Calculated properties

SrCa2Ga2Si2 (Immm, no. 71) / r2SCAN / Ga 4s orbital occupancy per atom 1.2 / Ga 4s-band center vs. EF (occupied states) -7.03 eV / Ga 4p orbital occupancy per atom 2.7 / Ga 4p-band center vs. EF (occupied states) -2.83 eV / Si 3p orbital occupancy per atom 3.7 / Si 3p-band center vs. EF (occupied states) -2.17 eV
Cs3RuOF5 (I4mm, no. 107) / r2SCAN / F 2p orbital occupancy per atom 5.7 / band center ε_2p − E_VBM of occupied F states -4.74 eV
CaLaO2I (P21/m, no. 11) / r2SCAN+rVV10 / I 5p orbital occupancy per atom 5.5 / band center ε_5p − E_VBM of occupied I states -1.49 eV
NaCuOsO5 (C2/c) / r2SCAN+U / Cu 3d orbital occupancy per atom 9.4 / band center ε_3d − E_VBM of occupied Cu states -2.19 eV / Os 5d orbital occupancy per atom 4.8 / band center ε_5d − E_VBM of occupied Os states -6.16 eV / O 2p orbital occupancy per atom 4.8 / band center ε_2p − E_VBM of occupied O states -3.68 eV
CrH2C4PO4 (Cmce, no. 64) / r2SCAN+rVV10 / P 3p orbital occupancy per atom 3.3 / band center ε_3p − E_VBM of occupied P states -3.71 eV / O 2p orbital occupancy per atom 4.4 / band center ε_2p − E_VBM of occupied O states -6.41 eV
CsBe2VF8 (R-3, no. 148) / r2SCAN+U / Cs 5p orbital occupancy per atom 5.9 / band center ε_5p − E_VBM of occupied Cs states -6.03 eV / V 3d orbital occupancy per atom 2.9 / band center ε_3d − E_VBM of occupied V states -2.21 eV / F 2p orbital occupancy per atom 5.6 / band center ε_2p − E_VBM of occupied F states -4.38 eV
Nb3AtBr7 (P3m1) / r2SCAN+rVV10 / Nb 4d orbital occupancy per atom 4.0 / band center ε_4d − E_VBM of occupied Nb states -2.92 eV / At 6p orbital occupancy per atom 4.7 / band center ε_6p − E_VBM of occupied At states -4.03 eV / Br 4p orbital occupancy per atom 5.3 / band center ε_4p − E_VBM of occupied Br states -4.12 eV
Sr2MnPaO6 (I4/mmm, no. 139) / r2SCAN+U / Mn 3d orbital occupancy per atom 4.9 / band center ε_3d − E_VBM of occupied Mn states -4.08 eV / Pa 6d orbital occupancy per atom 1.8 / band center ε_6d − E_VBM of occupied Pa states -4.63 eV / Pa 5f orbital occupancy per atom 1.6 / band center ε_5f − E_VBM of occupied Pa states -3.35 eV
LiEu(SO4)2 (P-4n2, no. 118) / r2SCAN / Eu 5d orbital occupancy per atom 1.1 / band center ε_5d − E_VBM of occupied Eu states -3.96 eV / Eu 4f orbital occupancy per atom 6.3 / band center ε_4f − E_VBM of occupied Eu states -0.64 eV / S 3p orbital occupancy per atom 1.2 / band center ε_3p − E_VBM of occupied S states -6.03 eV
LaB2O4Cl (P-1, no. 2) / r2SCAN / La 5d orbital occupancy per atom 1.1 / band center ε_5d − E_VBM of occupied La states -2.61 eV / La 4f orbital occupancy per atom 0.2 / band center ε_4f − E_VBM of occupied La states -1.75 eV / B 2p orbital occupancy per atom 1.1 / band center ε_2p − E_VBM of occupied B states -5.30 eV
YSeF (R-3m, no. 166) / r2SCAN / Y 4d orbital occupancy per atom 1.4 / band center ε_4d − E_VBM of occupied Y states -3.33 eV / Se 4p orbital occupancy per atom 4.7 / band center ε_4p − E_VBM of occupied Se states -1.83 eV / F 2p orbital occupancy per atom 5.6 / band center ε_2p − E_VBM of occupied F states -5.29 eV
Tl4Ba3O9 (R3, no. 146) / r2SCAN / O 2p orbital occupancy per atom 5.1 / band center ε_2p − E_VBM of occupied O states -1.70 eV
LiEu2Fe2N3 (C2/c, no. 15) / r2SCAN / Eu 5d orbital occupancy per atom 1.3 / Eu 5d-band center vs. EF (occupied states) -3.44 eV / Eu 4f orbital occupancy per atom 6.8 / Eu 4f-band center vs. EF (occupied states) -0.39 eV / Fe 3d orbital occupancy per atom 6.4 / Fe 3d-band center vs. EF (occupied states) -3.56 eV
Ti3WIr2 (Cmmm, no. 65) / r2SCAN / Ti 3d orbital occupancy per atom 2.8 / Ti 3d-band center vs. EF (occupied states) -2.64 eV / W 5d orbital occupancy per atom 5.2 / W 5d-band center vs. EF (occupied states) -2.11 eV / Ir 5d orbital occupancy per atom 7.9 / Ir 5d-band center vs. EF (occupied states) -3.87 eV
Te2SO7 (Pmn21, no. 31) / r2SCAN+rVV10 / O 2p orbital occupancy per atom 4.9 / band center ε_2p − E_VBM of occupied O states -3.20 eV
UAuSi (P-6m2, no. 187) / r2SCAN / Si 3p orbital occupancy per atom 3.0 / Si 3p-band center vs. EF (occupied states) -2.99 eV